Calculated properties

With HSE06, we obtain for the (S(O) + W(Hf)) complex in monoclinic hafnium oxide (remark: some electrons of S_O–W_Hf(-3) may be the host's own; a level of S_O–W_Hf may be missing) a (-/3-) level relative to the valence band maximum of 5.36 eV and a (-/3-) level's depth below the conduction band minimum of 0.32 eV. With r²SCAN, we obtain for ScRh6Ga5 (space group Cmmm) an elastic constant C11 of 309 GPa, an elastic constant C12 of 128 GPa, an elastic constant C13 of 165 GPa, an elastic constant C22 of 315 GPa, an elastic constant C23 of 161 GPa and an elastic constant C33 of 275 GPa. Calculations on GePO3F (space group P21/c) with HSE06 yield a calculated smallest valence-to-conduction band separation at the same k-point of 5.41 eV and a calculated band gap with SOC of 5.41 eV. Calculations on a Dy(Ca) center in CaAgSbTe3 (space group P21/m) with DD-RSH-CAM (remark: 4f levels left out) yield a (+/-) level relative to the valence band maximum of 0.93 eV and a (+/-) level's depth below the conduction band minimum of 0.30 eV. Calculations on ScSbSe3 (space group R3m) with r2SCAN+rVV10 yield a compression modulus of 38 GPa. With r2SCAN+rVV10, we obtain for Y4AlTe3 (space group Cmmm) a 4d orbital population per Y atom (occupied states) of 2.1, a normalized first moment of the occupied Y 4d projected density of states about EF of -2.77 eV, a 3p orbital population per Al atom (occupied states) of 2.6, a normalized first moment of the occupied Al 3p projected density of states about EF of -1.21 eV, a 5s orbital population per Te atom (occupied states) of 1.6 and a normalized first moment of the occupied Te 5s projected density of states about EF of -12.55 eV. With r2SCAN+U, we obtain for TmFeO3 (space group Pnma) a shear modulus of 93.5 GPa, a Young's modulus of 243 GPa, a Poisson's ratio σ of 0.30, a mass density of 8.27 g/cm3, a bulk modulus B of 198 GPa and a universal anisotropy index A^U of 0.16. When it is measured, the density is 8.155 g/cm³ (single crystal, X-ray density, X-ray diffraction). Calculations on valence-band holes in zirconium molybdate (space group C2/m) with PBEsol on HSE06 bands (remark: The mobility isn't shown to be converged with the carriers' mesh of wavevectors; At their thermal speed the carriers would travel less than 0.5 nm between collisions, so transport in bands, which the calculation assumes, doesn't hold) yield a 300 K drift mobility of 3.7 cm2/V·s, a 300 K thermoelectric weighted mobility (μW) of 29 cm2/V·s, a carrier diffusion coefficient at room temperature of 0.096 cm²/s, a transport relaxation time τ at room temperature of 5.8 fs, a conductivity effective mass at room temperature of 2.8 m₀ and a total density-of-states effective mass at room temperature of 4.0 m₀. Calculations on YInTe3 (space group R3m) with r2SCAN, of the electrons alone, at long wavelengths yield an optical anisotropy Δn of 0.132 and a refractive index of 3.335. With HSE06, we obtain for cubic thorium dioxide (pressure: 12 GPa) a calculated lowest direct band-gap energy E_dir of 6.316 eV. As measured, ThO2 (Fm-3m) at ambient pressure has a band gap of 5.5 eV (approximate). With r2SCAN+U shifted to the HSE06 gap, we obtain for Ba3HfV2O9 (space group C2) a calculated absorption onset relative to the band gap of 0.38 eV, an E_onset (direct absorption, α = 10/μm) of 3.01 eV, an α_dir(589 nm) of 0.00 per μm and an ideal PCE at 0.5 μm absorber thickness (direct transitions only) of 4.0 %. Calculations on C13H12N4O (space group P21) with r2SCAN+rVV10 yield a bulk modulus B of 11.2 GPa. Calculations on WRh2Al (space group P4/mmm) ((100)-plane biaxial strain: +1%) with LDA yield a density of states within about 0.2 eV of the Fermi energy of 0.320 states/eV per atom, a ⟨vF⟩ of 5.881 10⁵ m/s, a total energy per atom referenced to zero strain of 4.475 meV/atom and an average in-plane normal stress (+ tensile, − compressive) of 5.345 GPa. With PET-OMat-S (machine-learned potential), we obtain for Cd7HgSe7Te (space group P3m1) a single-crystal elastic constant C44 of 13.24 GPa, a Poisson's ratio (Voigt–Reuss–Hill average) of 0.340, a polycrystalline P-wave velocity of 3.318 km s⁻¹, a polycrystalline shear wave velocity of 1.634 km s⁻¹ and a Debye temperature derived from elastic moduli of 174.3 K. Calculations on Cs2KMg2H7 (space group I4/mmm) with r²SCAN yield a distance to the convex hull of 15 meV/atom, a cohesion energy of 2.16 eV per atom and a mass density of 3.02 g/cm3. With r2SCAN shifted to the HSE06 gap, we obtain for TbAsO4 (space group I41/amd) a n(0) of 1.79, a clamped-ion dielectric permittivity ε(∞) of 3.21, an index of refraction at 589 nm of 1.81, a long-wavelength refractive-index anisotropy of 0.088, a Δn at 589 nm of 0.091 and a constringence of 58. With r2SCAN+rVV10, we obtain for LaAlTe3 (space group Pnma) a La-site Vzz of -4.55 ×10²¹ V/m², an EFG asymmetry parameter η at the La site of 0.46, a magnitude of the La quadrupole coupling constant of 22.7 MHz, a highest NQR transition frequency for La of 4.75 MHz, an Al-site Vzz of 2.11 ×10²¹ V/m² and an EFG asymmetry parameter η at the Al site of 0.23. Calculations on a vanadium-on-Si substitution in pseudocubic Si3P4 (space group P-43m) (growth conditions giving the lowest defect formation energy) with r2SCAN with HSE06 band edges yield a formation energy with the Fermi level at midgap of 1.75 eV. Calculations on Sc2N (space group R-3m) with rMS-RPBEl yield a calculated Eg of 0.0 eV. Calculations on a Mg(Na) center in Na2PtSe2 (space group Cmc21) (Wyck. 4a, frac. coords. 0 0.06 0, most defect-favoring growth limit) with r2SCAN with HSE06 band edges yield a formation energy at the VBM for charge state +1 of -0.03 eV and a formation energy at the VBM for charge state -1 of 3.12 eV. With LDA, we obtain for CdI2-type hafnium diselenide (under uniaxial strain of -0.8% in the [1-100] direction) an atomic volume of 23 Å3/atom. Calculations on Rb2ReBr2Cl4 (space group I4/mmm) with r2SCAN+rVV10 yield an antiferromagnetic transition temperature of 31 K, a T_ord (mean field) of 46 K, a ΘCW of -85 K, a magnon bandwidth W of 11 meV, a maximum magnon velocity v_max of 8.6 km s⁻¹ and a slowest magnon speed of 3.9 km s⁻¹. With r²SCAN, we obtain for the 99Ru Mössbauer spectrum of La3Ru2Sn7 (space group Cmmm) a Ru IS vs. Ru metal of -0.50 mm/s, an eQV_zz(Ru) of -0.18 mm/s, a Ru-site Vzz of -2.29 ×10²¹ V/m² and an EFG asymmetry parameter η at the Ru site of 0.17. With r2SCAN+rVV10 shifted to the HSE06 gap, we obtain for CaPbCdCl6 (space group P-31c) an E_onset (direct absorption, α = 1/μm) of 4.86 eV, a calculated absorption onset relative to the band gap of 0.15 eV, an E_onset (direct absorption, α = 10/μm) of 4.95 eV, an α_dir(589 nm) of 0.00 per μm and an ideal PCE at 0.5 μm absorber thickness (direct transitions only) of 0.0 %.